MnAu (P4/mmm) | r2SCAN meta-GGA | abs. cross section per particle volume (small sphere in water, 400–700 nm): 18 μm²/μm³ | abs. cross section per particle volume (small sphere in water, 700–1350 nm): 6.7 μm²/μm³
LaMgGaGe₂ (P3m1) | r2SCAN meta-GGA | abs. cross section per particle volume (small sphere in water, 400–700 nm): 10 μm²/μm³ | abs. cross section per particle volume (small sphere in water, 700–1350 nm): 3.3 μm²/μm³
Pt3As2 (Ibam) | r2SCAN meta-GGA | abs. cross section per particle volume (small sphere in water, 400–700 nm): 14 μm²/μm³ | abs. cross section per particle volume (small sphere in water, 700–1350 nm): 4.1 μm²/μm³
HfZrCo₂ (P4/mmm) | r2SCAN meta-GGA | abs. cross section per particle volume (small sphere in water, 400–700 nm): 10 μm²/μm³ | abs. cross section per particle volume (small sphere in water, 700–1350 nm): 7.7 μm²/μm³
Ca₂Ni₄Ge₃Si (P4̄m2) | r2SCAN meta-GGA | abs. cross section per particle volume (small sphere in water, 400–700 nm): 29 μm²/μm³ | abs. cross section per particle volume (small sphere in water, 700–1350 nm): 5.0 μm²/μm³
Sr₅AuIn₄ (P4/mmm) | r2SCAN meta-GGA | abs. cross section per particle volume (small sphere in water, 400–700 nm): 33 μm²/μm³ | abs. cross section per particle volume (small sphere in water, 700–1350 nm): 6.4 μm²/μm³
Rh₁₀BP₄ (R3̄m) | r2SCAN meta-GGA | abs. cross section per particle volume (small sphere in water, 400–700 nm): 21 μm²/μm³ | abs. cross section per particle volume (small sphere in water, 700–1350 nm): 5.5 μm²/μm³
Sr₃Au₃Al₂ (Cmcm) | r2SCAN meta-GGA | abs. cross section per particle volume (small sphere in water, 400–700 nm): 26 μm²/μm³ | abs. cross section per particle volume (small sphere in water, 700–1350 nm): 5.1 μm²/μm³
Nb6MnAl2 (P-62m) | r2SCAN meta-GGA | abs. cross section per particle volume (small sphere in water, 400–700 nm): 11 μm²/μm³ | abs. cross section per particle volume (small sphere in water, 700–1350 nm): 3.9 μm²/μm³
Ca₃Ni₃Zn (Cmcm) | r2SCAN meta-GGA | abs. cross section per particle volume (small sphere in water, 400–700 nm): 21 μm²/μm³ | abs. cross section per particle volume (small sphere in water, 700–1350 nm): 6.8 μm²/μm³
Ti₄AlAsN₂ (P6̄m2) | r2SCAN meta-GGA | abs. cross section per particle volume (small sphere in water, 400–700 nm): 14 μm²/μm³ | abs. cross section per particle volume (small sphere in water, 700–1350 nm): 5.1 μm²/μm³
HfZnGa₆ (P4/mmm) | r2SCAN meta-GGA | abs. cross section per particle volume (small sphere in water, 400–700 nm): 7.0 μm²/μm³ | abs. cross section per particle volume (small sphere in water, 700–1350 nm): 2.0 μm²/μm³